Simulation summary

DFT (r2SCAN) run on Sr2AlSbO6 (space group R-3m) finished: magnetic moment per formula unit = 0.00 μB
DFT (r2SCAN) run on Ti8O5N3F8 (space group P4/mmm) finished: magnetic moment per formula unit = 0.00 μB